DFT results

Formula, Space group, Theory, Result
strontium copper zinc fluoride SrCuZnF6, "C2, No. 5", r2SCAN+U, mean Bader effective charge Q_B of Sr 1.76 e; mean Bader effective charge Q_B of Cu 1.45 e; mean Bader effective charge Q_B of Zn 1.51 e; mean Bader effective charge Q_B of F -0.79 e
Ba2MgPd intermetallic, "R3m, No. 160", r2SCAN+rVV10, shear modulus 4.5 GPa; Young modulus 12.4 GPa; ν 0.37; ρ 4.19 g/cm^3; incompressibility K 15.5 GPa; universal elastic anisotropy index 2.3